Simulation summary

- InGaAs₂(100) [P4̄m2] [zincblende (110)]/LaCuOS(102) [P4/nmm] interface: r2SCAN+rVV10 ideal work of separation (W_sep) 0.888 J m-2, d_min (film–substrate) 2.20 angstrom, interfacial dipole 0.968 eV
- As₁₉Sb₂₂Se₅₉ glass: r2SCAN+rVV10 (remark: a learned potential made the glass) harmonic c_V at 100 K 0.211 J/g·K, harmonic c_V at 150 K 0.245 J/g·K, harmonic c_V at 200 K 0.261 J/g·K, harmonic c_V at 250 K 0.269 J/g·K, harmonic c_V at 300 K 0.273 J/g·K, harmonic c_V at 400 K 0.278 J/g·K